At the PET-MAD-S 1.6 (machine-learned potential) level, WMo$_{2}$C$_{3}$ in Cm shows a cell volume (12 atoms) of 125.3 Å³.